crystal	space group	case	functional	remark	result
triclinic H8 N2 O13 P4 Sn1	P-1	-	r²SCAN+rVV10	-	effective mass of electrons 0.82 m_0
rhombohedral Po1 Se2	R-3m	-	r²SCAN+rVV10	-	ΔEf -0.13 eV atom⁻¹
rhombohedral In1 P1 S1 Zn1	R3m	sulfur antisite on the phosphorus site, in the growth that favours it most	r²SCAN with HSE06 band edges	-	defect formation energy of the +1 charge state for EF at the valence band edge -0.91 eV; defect formation energy of the 0 charge state for EF at the valence band edge 0.76 eV; defect formation energy of the -1 charge state for EF at the valence band edge 2.99 eV
orthorhombic Ba4 I5 P1	Immm	-	DFT-PBEsol	doubtful	effective mass of electrons 0.48 m_0
orthorhombic Ta3 W1	Immm	-	PBEsol with spin–orbit coupling	-	phonon cutoff energy 24 meV
Ti2Ni2Cu2InAl	P-4m2	-	DFT-r2SCAN	-	n(Ti 3d) per atom summed over filled states 3.0; EF-referenced center of mass of the occupied Ti 3d partial DOS -2.07 eV; n(Ni 3d) per atom summed over filled states 8.9; EF-referenced center of mass of the occupied Ni 3d partial DOS -2.07 eV; n(Cu 3d) per atom summed over filled states 9.7; EF-referenced center of mass of the occupied Cu 3d partial DOS -3.63 eV
triclinic C18H20O2	P-1	-	r²SCAN+rVV10	-	n(C 2p) per atom summed over filled states 2.9; centre of gravity of the occupied C 2p states with respect to the top of the valence band -4.78 eV; n(H 1s) per atom summed over filled states 0.7; centre of gravity of the occupied H 1s states with respect to the top of the valence band -5.59 eV; n(O 2p) per atom summed over filled states 4.7; centre of gravity of the occupied O 2p states with respect to the top of the valence band -5.30 eV
tetragonal Al6 Ca1 Ga2	P4/mmm	-	DFT-r2SCAN	-	atomic volume 18.0 Å3/atom
ScCu2AlO4	P-3m1	-	DFT-r2SCAN	-	effective mass of electrons 0.63 m_0
orthorhombic Ga1 Sr1 Y1	Cmcm	-	DFT-r2SCAN	-	n(Y 4d) per atom summed over filled states 2.0; EF-referenced center of mass of the occupied Y 4d partial DOS -1.45 eV; n(Ga 4s) per atom summed over filled states 1.2; EF-referenced center of mass of the occupied Ga 4s partial DOS -6.12 eV; n(Ga 4p) per atom summed over filled states 2.5; EF-referenced center of mass of the occupied Ga 4p partial DOS -1.88 eV
orthorhombic ordered Mg0.5Zn0.5O	Pmmn	+3% biaxial strain in the (100) plane	optB88-vdW	-	energy difference ΔE with respect to the unstrained lattice 18.52 meV atom⁻¹; mean in-plane normal stress in the tension-positive convention 9.531 GPa
monoclinic Mg1 Np1 O6 Sr2	P21/c	-	r²SCAN+U	-	absolute value of the nuclear quadrupole coupling constant of magnesium 0.545 MHz; highest NQR transition frequency for Mg 0.160 MHz
tetragonal Co1 Mn2 Ti3	P4/mmm	-	DFT-r2SCAN	-	minimum Ti–Mn interatomic distance 2.56 Å; minimum Ti–Co interatomic distance 2.59 Å
hexagonal Dy1 Rh1 Sn1	P-62m	-	DFT-r2SCAN	-	volume-normalized absorption cross section of a small nanosphere in water (400–700 nm) 12 μm²/μm³; volume-normalized absorption cross section of a small nanosphere in water (700–1350 nm) 5.9 μm²/μm³
(001) tetragonal In1 P1 S4 surface	I-4	a half-occupied layer of In termination above 2 S	DFT-r2SCAN	-	energy of occupied surface states above the valence band maximum 0.34 eV; bulk CBM minus lowest unoccupied surface-state energy 0.70 eV; mean of the two principal surface stresses (tension positive) -0.4 N/m
orthorhombic Ge2 H1 N3	Cmc21	-	r²SCAN+rVV10	-	magnetization M 0.00 μB per atom
LuCoC	P21/c	-	DFT-r2SCAN	-	bulk modulus K 104 GPa
bixbyite indium oxide	Ia-3	indium-site zirconium complexed with an indium monovacancy	DFT-HSE06	-	binding energy (isolated defects minus complex) for EF at the CBM 1.53 eV; binding energy (isolated defects minus complex) for neutral defects 1.25 eV
monoclinic Ag1 F5 V1	C2/c	-	r²SCAN+U	-	minimum V–F interatomic distance 1.77 Å; minimum Ag–F interatomic distance 2.40 Å
hexagonal InS (indium monosulfide)	P63/mmc	at 300 K	r²SCAN+rVV10	-	a-axis lattice thermal conductivity of a single 100 nm grain 8.1 W m⁻¹ K⁻¹; b-axis κph within one 100 nm crystallite 8.1 W m⁻¹ K⁻¹; c-axis κph within one 100 nm crystallite 1.0 W m⁻¹ K⁻¹
MgTa6C3S6	C2/m	-	DFT-r2SCAN	-	stiffness matrix element C11 278 GPa; stiffness matrix element C12 73.9 GPa; stiffness matrix element C13 47.1 GPa; stiffness matrix element C22 277 GPa; stiffness matrix element C23 47.6 GPa; stiffness matrix element C33 136 GPa
tetragonal Fe1 Mo1 Pt6	P4/mmm	-	DFT-r2SCAN	-	Vzz(Mo) 1.77 ×10²¹ V/m²; absolute value of the nuclear quadrupole coupling constant of molybdenum 0.942 MHz; highest NQR transition frequency for Mo 0.265 MHz; Vzz(Fe) 6.45 ×10²¹ V/m²
orthorhombic CaTiO3	Pnma	Ti on Ca's site	r²SCAN with HSE06 band edges	further charges may be stable; By its imaginary polar vibration the perfect crystal would distort at 0 K, and these numbers are for the undistorted form	zero-phonon energy for hole capture at a centre of charge +1 3.39 eV; dFC (hole capture, initial charge state +1) 0.95 eV; mean energy of the phonons coupled to hole capture by a centre of charge +1 73 meV; classical barrier ΔEb for non-radiative hole capture in the +1 charge state 1.58 eV; emission peak energy for radiative hole capture in charge state +1 2.45 eV; full width at half maximum of the emission band at 300 K for hole capture at charge +1 0.66 eV
BaGeAs2O8	C2/m	-	DFT-r2SCAN	-	atomic volume 14.0 Å3/atom